Calculated properties

## tetragonal Sm₂ErSi₂ (space group P4/mbm)
r²SCAN results
remark: 4f moments left out; the magnetic order is undecided
largest site-resolved magnetic moment: 0.08 μ_B
μ_0M_s: 0.05 T
unsigned degree of spin polarisation at EF: 2 %
magnetic energy difference ΔE = E_other − EFM (lowest-energy other order): 1 meV per magnetic atom

## Cr3C2 (space group Pnma), at 3 GPa
HSE06 results
computed band gap Eg: 0.0 eV
experimental value: Cr3C2 (Pnma) at ambient pressure: band gap = 0 eV (metallic, no gap)

## orthorhombic SrCaSi₃ (space group Cmcm)
r²SCAN results
mass density: 3.05 g cm⁻³
decomposition energy ΔEd (compound minus competing phases): 25 meV/atom
cohesive energy per atom: 4.05 eV atom⁻¹
Fermi-level density of states: 0.38 per eV per atom

## tetragonal NaCdAsO₄ (space group I4̄)
PBEsol results
Debye temperature ΘD from the average sound velocity: 251.3 K

## monoclinic Mn₂Pd₃Au₆ (space group C2/m)
r²SCAN results
E_form: -0.3 eV atom⁻¹

## hexagonal Fr₂KAs (space group P6₃/mmc)
r2SCAN+rVV10 shifted to the HSE06 gap results
computed absorption onset energy minus bandgap: 0.36 eV
photon energy hν at the 10 per micron onset of direct absorption: 1.59 eV
absorption coefficient at 589 nm from direct transitions: 24 per μm
ideal PCE at 0.5 μm absorber thickness (direct transitions only): 4.6 %

## hexagonal Zr₆NiTe₂ (space group P6̄2m)
r²SCAN results
Zr 4d PDOS per atom integrated over occupied states: 3.2
centre of gravity of the occupied Zr 4d states with respect to the Fermi energy: -1.86 eV
Ni 3d PDOS per atom integrated over occupied states: 8.7
centre of gravity of the occupied Ni 3d states with respect to the Fermi energy: -2.58 eV
Te 5s PDOS per atom integrated over occupied states: 1.6
centre of gravity of the occupied Te 5s states with respect to the Fermi energy: -13.20 eV

## monoclinic LaCuSeS (space group P2₁/c)
r²SCAN results
me* (DOS): 0.56 mₑ
effective density of states for electrons at T = 300 K: 1.1e+19 per cm³
energy of the next conduction band above the lowest one: 0.87 eV
hole effective mass: 0.54 mₑ
density-of-states mass md* for holes: 0.68 mₑ
300 K effective density of valence-band states NV: 1.4e+19 per cm³

## hexagonal BaSb (space group P6̄m2)
HSE06 results
clamped-ion dielectric permittivity ε(∞): 9.72
refr. index: 3.12
birefringence: 1.536
optical reflectivity at photon energies below Eg: 0.265
high-frequency polarizability α∞: 15.2 Å³ per formula unit

## tetragonal SrCoMgGa₂ (space group P4/mmm)
MACE-MPA-0 (machine-learned potential) results
E_form: -0.3 eV atom⁻¹

## Hf2CO (space group P4/mmm)
r²SCAN results
minimum optical phonon frequency ω_min at the Γ point (imaginary modes negative): 134.4 cm⁻¹

## tetragonal Ca₂Ag₄Zn₃Al (space group P4̄m2)
r²SCAN results
partial DOS of Ca 3d states at EF per eV and Ca atom: 0.62
partial DOS of Ag 4d states at EF per eV and Ag atom: 0.050
partial DOS of Zn 3d states at EF per eV and Zn atom: 0.007
partial DOS of Al 3p states at EF per eV and Al atom: 0.80

## monoclinic Cu₂CdSiSeS₃ (space group Cm)
r²SCAN results
volume per atom: 20 Å³/atom

## monoclinic Tl₂HgSnBr₄ (space group C2/m)
r2SCAN+rVV10 results
Vzz at the Tl nucleus: 3.59 ×10²¹ V/m²
Vzz at the Sn nucleus: -3.25 ×10²¹ V/m²
tin electric field gradient (EFG) asymmetry parameter: 0.94

## trigonal Tl₂PuBr₆ (space group P3̄1m)
HSE06 results
computed band gap Eg: 1.4 eV

## N2O4 (space group P-1), electrons
HSE06+SOC results
thermopower at 300 K for a doping level of 1e+18 cm⁻³: -680 μV/K
thermopower at 300 K for a doping level of 1e+19 cm⁻³: -482 μV/K
thermopower at 300 K for a doping level of 1e+20 cm⁻³: -285 μV/K
thermopower at 300 K for a doping level of 1e+21 cm⁻³: -106 μV/K

## ScZr2Ru5B2 (space group P4/mbm)
r²SCAN results
⟨V_Bader⟩(Sc): 9.5 Å³
⟨V_Bader⟩(Zr): 12.7 Å³
⟨V_Bader⟩(Ru): 17.7 Å³
⟨V_Bader⟩(B): 7.9 Å³

## C13H9N3O2 (space group P21)
r2SCAN+rVV10 results
Pugh's ratio B/G: 1.89
compressional wave velocity: 3.72 km/s
transverse speed of sound: 2.08 km/s
average acoustic velocity: 2.31 km/s
θD: 326 K
minimal lattice thermal conductivity (k_min): 0.98 W m-1 K-1

## hexagonal Gd₃CoAl₃Ge₂ (space group P6̄2m)
r²SCAN results
C11: 158 GPa
C12: 45.1 GPa
C13: 58.4 GPa
C33: 180 GPa
C44: 96.8 GPa

## tetragonal Cu₂CrTe₄ (space group I4̄2m)
r2SCAN+rVV10 results
worst-axis resistivity scaling figure of merit ρ0 × λ: 151 ×10⁻¹⁶ Ω m²

## trigonal Zr₃CN₂ (space group P3̄m1), (0001) face, outermost layer Zr, subsurface C
r²SCAN results
workfunction: 4.4 eV

## monoclinic Lu₂AlSn₃O₆ (space group C2/m)
HISS results
volume per atom: 15 Å³/atom

## SmOF (space group R-3m)
r²SCAN results
rigidity modulus: 66.2 GPa
Young's modulus of elasticity: 172 GPa
Poisson's ratio: 0.30
mass density: 7.23 g cm⁻³
bulk modulus: 141 GPa
elastic anisotropy (universal index): 0.26
experimental value: SmOF (phase not stated): density = 7.17 g/cm³

## rhombohedral Tl₃Bi₃PaTe₈ (space group R3̄m)
r2SCAN+rVV10 results
E_form: -0.5 eV atom⁻¹

## tetragonal Ba₂TaO₄ (space group I4/mmm)
r²SCAN results
intrinsic resistivity at 300 K: 34 μΩ-cm

## ZnAlCrS4 (space group Imma)
r2SCAN and PBEsol+U results
clamped-ion dielectric permittivity ε(∞): 7.90
phonon contribution to the static permittivity: 3.75
refr. index: 2.81
birefringence: 0.102
optical reflectivity at photon energies below Eg: 0.226
high-frequency polarizability α∞: 20.8 Å³ per formula unit

## cubic Sr₃Rh₄As₄ (space group I4̄3m)
r²SCAN results
imaginary dielectric function ε2 (interband only) at 3 eV: 9.1
imaginary dielectric function ε2 (interband only) at 5 eV: 6.8

## AuPuBr4 (space group C2/c)
r2SCAN+rVV10 shifted to the HSE06 gap results
photon energy hν at the 1 per micron onset of direct absorption: 3.27 eV
computed absorption onset energy minus bandgap: 0.17 eV
photon energy hν at the 10 per micron onset of direct absorption: 4.96 eV
absorption coefficient at 589 nm from direct transitions: 0.00 per μm
ideal PCE at 0.5 μm absorber thickness (direct transitions only): 2.1 %

## Gd2S3-type Sc2O3 (space group Pnma), holes
r2SCAN+SOC results
largest ratio of power factor to scattering time at 300 K: 24 ×10¹⁰ W/(m K² s)
largest ratio of power factor to scattering time at 600 K: 34 ×10¹⁰ W/(m K² s)

## tetragonal Ru₂PdSi₂ (space group P4/mbm)
r2SCAN+rVV10 results
volume per atom: 13 Å³/atom

## monoclinic Ru₂O₅ (space group C2/c), (001) face, outermost layer O, subsurface O
r²SCAN results
local moment on the ruthenium atoms nearest the surface: 0.37 μ_B

## monoclinic K₂Na₂Sm₄Ta₂O₁₃ (space group C2/c)
r2SCAN shifted to the HSE06 gap results
long-wavelength limit of the optical refractive index n∞: 1.86
clamped-ion dielectric permittivity ε(∞): 3.47
refractive index at 589 nm: 1.89
zero-frequency electronic birefringence Δn(0): 0.010
birefringence (λ = 589 nm): 0.012
Abbe's number: 42